Computed values

* MgAgAs-type ErPdSb: r²SCAN net magnetic moment μ 0.97 Bohr magnetons per atom
* NaRuF6 (R-3, no. 148), (0001) biaxial strain, ε = -1%: PET-OMat-S (machine-learned potential) (remark: doubtful: it relaxed to a cell whose proportions differ from the given one's by over 8%) lowest zone-center optical phonon frequency (negative if imaginary) 50.16 cm⁻¹